{"compound": "zinc tin oxide glass (Sn/(Zn+Sn) = 0.34)", "method": "r²SCAN with HSE06's shift", "remark": "a learned potential made the glass", "refractive index at a wavelength of 633 nm": 2.096}
{"compound": "Sr5Ti2N6", "space_group": "C2/c", "method": "the Bethe-Salpeter equation (on r²SCAN's bands)", "BSE binding energy of the lowest singlet exciton [eV]": 0.509, "ΔEST [meV]": 64.1, "lowest bright exciton oscillator strength for optimally polarised light [per nm³]": 0.5, "total oscillator strength per unit volume of the lowest-energy bright exciton [per nm³]": 0.16, "energy of the first bright exciton relative to the lowest singlet exciton [meV]": 321}
{"compound": "C12H23Al2NO", "space_group": "#2", "method": "r²SCAN+rVV10", "hole effective mass mh* at 18° from [100] [m₀]": 4.3, "mh* (20° from b*) [m₀]": 14}
{"compound": "Ba2SrPbS4", "space_group": "#10", "method": "hybrid DFT (HSE06)", "enthalpy of formation [eV/atom]": -1.85}
{"compound": "InGaAl2O6", "space_group": "#15", "method": "DFT (r2SCAN)", "bulk modulus B [GPa]": 125}
{"compound": "MgZn2(AsO4)2", "space_group": "#14", "system": "Mo on the As site, in the growth that favours it most", "method": "r²SCAN with HSE06 band edges", "formation energy at the VBM for charge state +1 [eV]": -2.38, "formation energy at the VBM for charge state 0 [eV]": 1.59, "formation energy at the VBM for charge state -1 [eV]": 5.86}
{"compound": "LaCu3P2", "space_group": "#12", "method": "DFT (r2SCAN)", "color coordinate L*": 73, "redness (a*)": 1, "b*": -1, "C*": 1}
{"compound": "CaCo4As12", "space_group": "#204", "method": "DFT (r2SCAN)", "C11 [GPa]": 236, "C12 [GPa]": 55.6, "C44 [GPa]": 67.5}
{"compound": "BaCuBi2", "space_group": "#63", "method": "r²SCAN+rVV10", "volume [Å³/atom]": 29.9}
{"compound": "UCo2", "space_group": "#227", "method": "DFT (r2SCAN)", "closest Co–Co contact distance [Å]": 2.43, "nearest-neighbour U–Co distance [Å]": 2.85}
{"compound": "Ba2PtBiN", "space_group": "#123", "method": "r²SCAN+rVV10", "ε1 at 633 nm": 4.3, "imaginary dielectric function ε2(633 nm)": 5.3}
{"compound": "CuMg2AlSe4", "space_group": "I-42m", "system": "at 300 K", "method": "DFT (r2SCAN)", "phonon frequency below which 50% of the heat is carried [cm-1]": 37, "phonon frequency below which 90% of the heat is carried [cm-1]": 99}
{"compound": "MgPt6Al", "space_group": "#123", "method": "OFR2", "enthalpy of formation [eV/atom]": -0.64}
{"compound": "Sr3(BO3)P", "space_group": "P63/mmc", "system": "at 300 K", "method": "DFT (r2SCAN)", "κL along a in a single 100 nm grain [W/(m K)]": 2.2, "b-axis lattice thermal conductivity of a single 100 nm grain [W/(m K)]": 2.2, "c-axis lattice thermal conductivity of a single 100 nm grain [W/(m K)]": 1.8}
{"compound": "wurtzite ZnO", "space_group": "#186", "system": "complex formed by N on the O site and a Zn vacancy", "method": "PBE0", "remark": "N_O–v_Zn(+3) can rearrange into a lower defect; N_O–v_Zn can rearrange into a lower defect", "(3+/1+) transition level above the valence band [eV]": 1.57}
{"compound": "Cd6Au", "space_group": "R-3", "method": "hybrid DFT (HSE06)", "theoretical band-gap energy [eV]": 0.00}
{"compound": "YIn3Se6", "space_group": "#146", "method": "r²SCAN+rVV10", "net magnetic moment μ [Bohr magnetons per atom]": 0.00}
{"compound": "Li4CrU3S8", "space_group": "#12", "method": "DFT (r2SCAN)", "theoretical width of the forbidden gap in the insulating spin sub-band [eV]": 2.91}
{"compound": "CsNb5W4Si18N36", "space_group": "Amm2", "method": "DFT (r2SCAN)", "crystallographic density Dx [g cm⁻³]": 4.48, "energy relative to the most stable decomposition products [meV/atom]": 37, "cohesive energy (E_coh) [eV/atom]": 6.17, "total DOS at the Fermi energy [per eV per atom]": 0.10}
{"compound": "KTl2Cl4", "space_group": "#12", "method": "r²SCAN+rVV10", "potassium electric field gradient (Vzz) [×10²¹ V/m²]": -1.69, "potassium electric field gradient (EFG) asymmetry parameter": 0.16, "abs(CQ) for K [MHz]": 2.46, "highest zero-field quadrupole resonance frequency of the K nuclei [MHz]": 1.24}
{"compound": "NiAuSn", "space_group": "#139", "system": "-0.75% uniaxial strain along [100]", "method": "r²SCAN+rVV10", "volume [Å³/atom]": 17.0}
{"compound": "cubic MgO(100) covered by cubic SrZrO3(100)", "method": "r²SCAN+rVV10", "W_sep [J/m^2]": 1.98, "shortest distance across the interface [Å]": 2.19, "interfacial dipole [eV]": -0.44}
{"compound": "alpha-Zn3P2", "system": "Bi on the Zn site (site 3 of 3), 1 in 24", "method": "hybrid DFT (HSE06)", "remark": "doubtful: it includes the strain energy of another functional's geometry", "ΔE_sub [eV]": 2.40}
{"compound": "Pt2Ge3", "space_group": "P63/mmc", "method": "DFT (r2SCAN)", "imaginary part of the interband dielectric function at 0.5 eV": 50, "imaginary part of the interband dielectric function at 0.75 eV": 40, "imaginary part of the interband dielectric function at 1 eV": 36, "imaginary part of the interband dielectric function at 1.25 eV": 34, "imaginary part of the interband dielectric function at 1.5 eV": 30, "imaginary part of the interband dielectric function at 2 eV": 25}